{"compound": "K2Mn3F8", "space_group": "C2/m", "method": "r²SCAN+U", "nearest-neighbour bond length d(Mn–F) [Å]": 2.09, "nearest-neighbour bond length d(K–F) [Å]": 2.59}
{"compound": "Sn2OF2", "space_group": "C2/m", "method": "r²SCAN+rVV10", "nearest-neighbour bond length d(Sn–O) [Å]": 2.06, "nearest-neighbour bond length d(Sn–F) [Å]": 2.14}
{"compound": "Pb2Cs3P7O21", "space_group": "No. 2", "method": "r²SCAN", "nearest-neighbour bond length d(P–O) [Å]": 1.48, "nearest-neighbour bond length d(Pb–O) [Å]": 2.48, "nearest-neighbour bond length d(Cs–O) [Å]": 3.00}
{"compound": "SnNiLuLi", "space_group": "No. 216", "method": "r²SCAN", "nearest-neighbour bond length d(Li–Lu) [Å]": 2.78, "nearest-neighbour bond length d(Li–Sn) [Å]": 2.78, "nearest-neighbour bond length d(Lu–Ni) [Å]": 2.78}
{"compound": "SnMn5Br12", "space_group": "No. 12", "method": "r²SCAN+U+rVV10", "nearest-neighbour bond length d(Mn–Br) [Å]": 2.70, "nearest-neighbour bond length d(Sn–Br) [Å]": 2.94}
{"compound": "Na2ThP2O8", "space_group": "No. 15", "method": "r²SCAN", "nearest-neighbour bond length d(P–O) [Å]": 1.53, "nearest-neighbour bond length d(Th–O) [Å]": 2.33, "nearest-neighbour bond length d(Na–O) [Å]": 2.35}
{"compound": "AlCoY", "space_group": "No. 189", "method": "r²SCAN", "nearest-neighbour bond length d(Co–Al) [Å]": 2.52, "nearest-neighbour bond length d(Y–Co) [Å]": 2.86}
{"compound": "InRh2Hf2", "space_group": "No. 127", "method": "r²SCAN", "nearest-neighbour bond length d(Hf–Rh) [Å]": 2.71, "nearest-neighbour bond length d(Rh–In) [Å]": 2.95}
{"compound": "Cu2MgY3", "space_group": "No. 123", "method": "r²SCAN", "nearest-neighbour bond length d(Y–Cu) [Å]": 2.95, "nearest-neighbour bond length d(Y–Mg) [Å]": 3.39}
{"compound": "In3Fe2Sr", "space_group": "No. 63", "method": "r²SCAN", "nearest-neighbour bond length d(Fe–In) [Å]": 2.66, "nearest-neighbour bond length d(Sr–In) [Å]": 3.50}
{"compound": "Ru5TaSi4", "space_group": "No. 123", "method": "r²SCAN", "nearest-neighbour bond length d(Ru–Si) [Å]": 2.45, "nearest-neighbour bond length d(Ta–Ru) [Å]": 2.81}
{"compound": "ZrCo4Au", "space_group": "F-43m", "method": "r²SCAN", "smallest cobalt–cobalt separation d_min [Å]": 2.41, "nearest-neighbour bond length d(Co–Au) [Å]": 2.84, "nearest-neighbour bond length d(Zr–Co) [Å]": 2.84}
{"compound": "InAu6Ba12", "space_group": "No. 204", "method": "r²SCAN", "smallest gold–gold separation d_min [Å]": 2.92, "nearest-neighbour bond length d(Ba–Au) [Å]": 3.23, "nearest-neighbour bond length d(Ba–In) [Å]": 4.07}
{"compound": "Sn2Au7Ca3Ge2", "space_group": "No. 44", "method": "r²SCAN", "nearest-neighbour bond length d(Au–Ge) [Å]": 2.52, "nearest-neighbour bond length d(Sn–Ge) [Å]": 2.74, "nearest-neighbour bond length d(Au–Sn) [Å]": 2.80, "smallest gold–gold separation d_min [Å]": 2.90, "nearest-neighbour bond length d(Ca–Au) [Å]": 3.01}
{"compound": "BiPd2", "space_group": "No. 36", "method": "r²SCAN", "nearest-neighbour bond length d(Pd–Bi) [Å]": 2.72}
{"compound": "Pt8As", "space_group": "No. 139", "method": "r²SCAN", "nearest-neighbour bond length d(Pt–As) [Å]": 2.78, "smallest platinum–platinum separation d_min [Å]": 2.78}
{"compound": "Pd7La3Sb4", "space_group": "No. 12", "method": "r²SCAN", "nearest-neighbour bond length d(Pd–Sb) [Å]": 2.70, "nearest-neighbour bond length d(La–Pd) [Å]": 3.06}
{"compound": "Pd6Ca2As", "space_group": "No. 12", "method": "r²SCAN", "nearest-neighbour bond length d(Pd–As) [Å]": 2.43, "nearest-neighbour bond length d(Ca–Pd) [Å]": 2.95}
{"compound": "V6Mn5Ga", "space_group": "Immm", "method": "r²SCAN", "nearest-neighbour bond length d(V–Mn) [Å]": 2.57, "nearest-neighbour bond length d(V–Ga) [Å]": 2.63}
{"compound": "PtGeSe3", "space_group": "C2/m", "method": "r²SCAN+rVV10", "nearest-neighbour bond length d(Ge–Se) [Å]": 2.37, "nearest-neighbour bond length d(Pt–Se) [Å]": 2.44}
{"compound": "Co9Zr2Y", "space_group": "No. 160", "method": "r²SCAN", "smallest cobalt–cobalt separation d_min [Å]": 2.37, "nearest-neighbour bond length d(Zr–Co) [Å]": 2.78, "nearest-neighbour bond length d(Y–Co) [Å]": 2.83}
{"compound": "Ba5Si4", "space_group": "No. 12", "method": "r²SCAN", "smallest silicon–silicon separation d_min [Å]": 2.46, "nearest-neighbour bond length d(Ba–Si) [Å]": 3.41}
{"compound": "CuBaTe2S4", "space_group": "No. 121", "method": "r²SCAN", "nearest-neighbour bond length d(Cu–S) [Å]": 2.32, "nearest-neighbour bond length d(Te–S) [Å]": 2.66, "nearest-neighbour bond length d(Ba–S) [Å]": 3.26}
{"compound": "Ru2CaGeN", "space_group": "No. 63", "method": "r²SCAN", "nearest-neighbour bond length d(Ru–N) [Å]": 1.83, "nearest-neighbour bond length d(Ru–Ge) [Å]": 2.50, "nearest-neighbour bond length d(Ca–N) [Å]": 2.67}
{"compound": "Al4Zn2La", "space_group": "No. 65", "method": "r²SCAN", "smallest zinc–zinc separation d_min [Å]": 2.48, "nearest-neighbour bond length d(Zn–Al) [Å]": 2.58, "nearest-neighbour bond length d(La–Zn) [Å]": 3.25}
{"compound": "IrCoSc", "space_group": "No. 74", "method": "r²SCAN", "smallest cobalt–cobalt separation d_min [Å]": 2.41, "nearest-neighbour bond length d(Co–Ir) [Å]": 2.52, "nearest-neighbour bond length d(Sc–Co) [Å]": 2.85}
{"compound": "Li5SbS4", "space_group": "Immm", "method": "r²SCAN", "nearest-neighbour bond length d(Li–S) [Å]": 2.42, "nearest-neighbour bond length d(Sb–S) [Å]": 2.73}
{"compound": "NbZrHf6", "space_group": "No. 38", "method": "r²SCAN", "nearest-neighbour bond length d(Hf–Nb) [Å]": 2.94, "smallest hafnium–hafnium separation d_min [Å]": 2.98, "nearest-neighbour bond length d(Hf–Zr) [Å]": 3.08}
{"compound": "GaIn2TlSe4", "space_group": "No. 23", "method": "r²SCAN+rVV10", "nearest-neighbour bond length d(Ga–Se) [Å]": 2.44, "nearest-neighbour bond length d(In–Se) [Å]": 2.61, "nearest-neighbour bond length d(Tl–In) [Å]": 3.31}
{"compound": "MoGeSi", "space_group": "No. 129", "method": "r²SCAN", "smallest silicon–silicon separation d_min [Å]": 2.42, "nearest-neighbour bond length d(Mo–Si) [Å]": 2.55, "nearest-neighbour bond length d(Mo–Ge) [Å]": 2.68}
{"compound": "Ni2BiO4", "space_group": "No. 227", "method": "r²SCAN", "nearest-neighbour bond length d(Ni–O) [Å]": 2.05, "nearest-neighbour bond length d(Bi–O) [Å]": 2.14}
{"compound": "Ti2CrSi2", "space_group": "P4/mbm", "method": "r²SCAN", "smallest silicon–silicon separation d_min [Å]": 2.36, "nearest-neighbour bond length d(Cr–Si) [Å]": 2.49, "nearest-neighbour bond length d(Ti–Si) [Å]": 2.51}